- BaMgAsH (space group P3m1): r²SCAN shifted to the HSE06 gap calculated onset above band gap 0.47 eV, onset of direct absorption at 10 per μm 3.08 eV, direct absorption at 589 nm 0.00 per μm, efficiency of an ideal solar cell 0.5 μm thick by direct absorption 4.4 %
- TaW3 (space group Cmmm, orthorhombic): r2SCAN elastic constant (C11) 488 GPa, elastic constant (C12) 192 GPa, elastic constant (C13) 189 GPa, elastic constant (C22) 443 GPa, elastic constant (C23) 219 GPa, elastic constant (C33) 469 GPa
- Hf2GeP (space group P6_3/mmc, hexagonal): r2SCAN absorption of a small sphere in water (400 to 700 nm) 11 μm²/μm³, absorption of a small sphere in water (700 to 1350 nm) 5.3 μm²/μm³
- RbVCl6 (space group R-3, rhombohedral): HSE06 calculated band gap 2.01 eV
- TiW (space group Cmmm, orthorhombic): r2SCAN formation energy -0.01 eV per atom
- KTi4Cl11 (space group P1, triclinic): r²SCAN+U mean Bader charge (K) 0.92 e, mean Bader charge (Ti) 1.74 e, mean Bader charge (Cl) -0.72 e
- Ga7P4As2Sb (space group Cm, monoclinic), neutral gallium vacancy (site 2 of 7), 42-atom cell: r²SCAN+rVV10 (remark: doubtful: the moment doesn't fit the electron count, so bands are partly filled on this k-mesh) calculated widest gap near the Fermi level 0.334 eV, calculated gap between filled and empty levels 0.000 eV
- Zr2RuIn (space group P4/mmm, tetragonal), at 4 GPa: TPSS density of states within about 0.2 eV of the Fermi level 0.790 states/eV per atom, mean Fermi velocity 2.799 10⁵ m/s
- Cu3CdFeGaTa2O12 (space group P-1, triclinic): r²SCAN+U (remark: the magnetic order is undecided) largest atomic moment 4.03 μB, magnetisation 0.11 T, lead of parallel spins over the best other order -22 meV per magnetic atom
- Na2CdGe2Se6 (space group Cc, monoclinic): r²SCAN+rVV10 shifted to the HSE06 gap refractive index at long wavelengths 2.38, electronic permittivity 5.66, refractive index at 589 nm 2.57, birefringence at long wavelengths 0.042, birefringence at 589 nm 0.049, onset of direct absorption at 1 per μm 2.59 eV
- orthorhombic perovskite YInO3: r2SCAN electron mass (along a) 0.38 m_e, electron mass (along c) 0.40 m_e, electron mass (along b) 0.42 m_e
- Rb2MoO2S2 (space group C2/c, monoclinic): r²SCAN+rVV10 bulk modulus 20 GPa
- Ti3GaC (space group P4/mbm, tetragonal): r2SCAN unscreened plasma energy of free electrons 2.84 eV, lowest plasmon 17.26 eV, sunlight absorbed by an opaque piece 50 %, daylight through a 10 nm film 19 %, width of hyperbolic range 0.00 eV, mean interband ε2 from 800 to 2500 nm 22
- InSnCrCl6 (space group P3, trigonal): rVV10 shear modulus (Hill average) 7.46 GPa, Young's modulus (Hill average) 19.98 GPa, elastic constant C11 49.65 GPa, elastic constant C12 25.48 GPa, elastic constant C13 9.32 GPa, elastic constant C33 22.17 GPa
- AgPtF6 (space group P-1, triclinic): r2SCAN volume 13.6 Å³ per atom
- LaNi3Ga2 (space group P6/mmm): r2SCAN permittivity at 633 nm (ε1) -4.0, permittivity at 633 nm (ε2) 20
- Rb2MnO3 (space group Cmcm, orthorhombic): r²SCAN+U mean Bader basin volume (Rb) 23.5 Å³, mean Bader basin volume (Mn) 7.7 Å³, mean Bader basin volume (O) 15.3 Å³
- KErTe2(0001) covered by Na(110), fit 2: r²SCAN+rVV10 (remark: this method failed a lab check: work of separation) work of separation 0.275 J/m²
- BaNiCrS3 (space group Cmcm, orthorhombic): r2SCAN states at the Fermi level per eV per atom of its element (Ba 5d) 0.13, states at the Fermi level per eV per atom of its element (Ni 3d) 1.03, states at the Fermi level per eV per atom of its element (Cr 3d) 0.40, states at the Fermi level per eV per atom of its element (S 3p) 0.19
- Zr3GeN (space group Cmcm, orthorhombic): r2SCAN interband ε2 (0.5 eV) 39, interband ε2 (0.75 eV) 34, interband ε2 (1 eV) 29, interband ε2 (1.25 eV) 28, interband ε2 (1.5 eV) 23, interband ε2 (2 eV) 17
- TaCd7Sn8Sb8As8 (space group P1, triclinic): r²SCAN+rVV10 volume 31.0 Å³ per atom
- cubic Y2O3 (space group Ia-3), Si on Y's site next to Zr on Y's site: HSE06 (remark: some electrons of Si_Y(-2) may be the host's own) binding energy (positive if they attract) (Fermi level at the conduction band's bottom) 0.28 eV
- Lu2ZnO4 (space group C2/m, monoclinic), at 300 K: r2SCAN lattice thermal conductivity within one 100 nm grain (a) 2.4 W/(m K), lattice thermal conductivity within one 100 nm grain (b) 2.3 W/(m K), lattice thermal conductivity within one 100 nm grain (c) 2.4 W/(m K)
- 2H-CuAlO2 (space group P6_3/mmc, hexagonal), at 300 K: r2SCAN cubic forces at classical thermal displacements percent of harmonic 14, four phonon percent of heat carrying phonons scattering 7, tunnelling percent of conductivity 0.00
- a-Ti18.3Hf15O66.7: r²SCAN+rVV10 (remark: a learned potential made the glass) density 6.70 g/cm³
- LiSr3PtO6 (space group R-3c): r2SCAN nearest neighbours (Pt–O) 1.99 Å, nearest neighbours (Li–O) 2.26 Å, nearest neighbours (Sr–O) 2.47 Å
- SrTc2F11 (space group I4/mcm, tetragonal): r2SCAN mean Bader basin volume (Sr) 17.0 Å³, mean Bader basin volume (Tc) 9.9 Å³, mean Bader basin volume (F) 14.8 Å³
- Sr2RuC18H18Br6 (space group P-3, trigonal): r²SCAN+rVV10 bulk modulus 41 GPa
- NbW2Mo (space group Immm, orthorhombic): r2SCAN states at the Fermi level per eV per atom of its element (Nb 4d) 0.34, states at the Fermi level per eV per atom of its element (W 5d) 0.31, states at the Fermi level per eV per atom of its element (Mo 4d) 0.31
- CsUTiSe5 (space group Pmma, orthorhombic): r²SCAN+rVV10 spin polarisation of current -41 %
- a-Al2O3 with a largely disordered BeTl metal gate: r2SCAN (remark: a learned potential made the glass) work function of the parted electrode 3.819 eV, unrelaxed work of separation 1.005 J/m²
- MgCo4(P2O7)4 (space group P1, triclinic): r²SCAN+U net magnetic moment 0.05 μB per atom